DFT results

triclinic Ta2ScYO8 (P1); MACE-MPA-0 (machine-learned potential); cell volume: 141.6 Å³; number of atoms in the cell: 12; volume per atom: 11.80 Å³
monoclinic PtPd4Mn (P2/m); r2SCAN; cell volume V (Z = 1): 89.46 Å³
triclinic C12H10Cl2HgN2O4 (P-1); r2SCAN+D3(BJ); unit cell volume (31 atoms): 340.9 Å³; volume per atom: 11.00 Å³
orthorhombic Ag3Cd (Pnma); PBEsol; unit-cell volume: 277.7 Å³; number of formula units Z: 4
orthorhombic FeLaGe3 (Cmmm); r2SCAN; unit cell volume (Z = 4): 405.0 Å³; volume per atom: 20.25 Å³
monoclinic BiSnPd2In (C2/m); HSE06; unit-cell volume: 449.9 Å³; number of atoms in the cell: 20
hexagonal PdIrGe (P-62m); MS2; volume of the conventional unit cell (Z = 3): 133.3 Å³
CsCuScTe3 (Cmcm); optB86b-vdW; unit-cell volume (24 atoms): 760.6 Å³; volume per atom: 31.69 Å³
orthorhombic MoV2Ge (Ama2); SevenNet-0 (machine-learned potential); unit-cell volume: 226.0 Å³; number of formula units Z: 4; volume per atom: 14.12 Å³
BaAu5 (P6/mmm); PBE; unit-cell volume (6 atoms): 139.0 Å³; volume per atom: 23.17 Å³
triclinic Y4Cu4W7O32S (P1); HSE06; unit cell volume: 596.6 Å³; number of formula units Z: 1
monoclinic CdPbSn4Se6 (C2/m); MS-B86bl; unit-cell volume: 653.2 Å³; number of formula units Z: 2
hexagonal PdSrO3 (P6_3mc); PBEsol; unit cell volume: 137.2 Å³; number of formula units Z: 2
orthorhombic Zn3CaO4 (Amm2); PBEsol; conventional cell volume: 216.9 Å³; number of atoms in the cell: 16
monoclinic MoWO6 (Pm); rev-vdW-DF2; unit cell volume: 101.9 Å³; number of formula units Z: 1
orthorhombic Zn3MgSe3Te (Pmm2); PBEsol; unit cell volume (8 atoms): 197.2 Å³
orthorhombic GaPbF5 (P2_12_12_1); r2SCAN; unit-cell volume: 370.2 Å³; number of formula units Z: 4
triclinic C18H15F4IrNO (P-1); r2SCAN+rVV10; cell volume: 774.4 Å³; number of atoms in the cell: 80
monoclinic Bi2Rh; r2SCAN; unit cell volume: 297.5 Å³; number of formula units Z: 4
orthorhombic AlIr2Ca2 (Immm); r2SCAN; unit cell volume: 204.2 Å³; number of atoms in the cell: 10
orthorhombic AuPdCuLa (Pmmm); LDA; cell volume V (Z = 1): 74.71 Å³
tetragonal Sc8AsP3Sb4 (I4/mmm); PBEsol; unit cell volume: 690.7 Å³; number of formula units Z: 2
tetragonal ZnRb2SiTe4 (I-42m); PBE0; unit-cell volume (Z = 2): 554.2 Å³; volume per atom: 34.64 Å³
monoclinic Mo4CrV4 (C2/m); SevenNet-l3i5 (machine-learned potential); volume of the conventional unit cell: 255.8 Å³; number of formula units Z: 2